Computed values

When WPbS<sub>2</sub>Se<sub>2</sub> in P-3m1 (in the SnWS<sub>2</sub>Se<sub>2</sub> lattice) is calculated with SCAN, the density of states within about 0.2 eV of the Fermi level is 0.328 states/eV per atom.